First-principles data

With r²SCAN+rVV10, we obtain for C19H14O2S3 (P-1) a volume of the unit cell (76 atoms) of 816.2 Å³ and a volume per atom of 10.74 Å³.
Calculations on HfZrMo$_2$Si$_2$ (Cm) with HSE03 yield a volume of the unit cell of 196.8 Å³ and a number of formula units Z of 2.
Calculations on LuPr7Cs24Sb16O48 (P-3m1) with r²SCAN yield a volume of the unit cell of 2224 Å³, a number of atoms in the cell of 96 and a volume per atom of 23.17 Å³.
Calculations on niobium germanium carbide MAX phase with GGA-PBEsol yield a volume of the unit cell of 112.5 Å³ and a number of atoms in the cell of 8.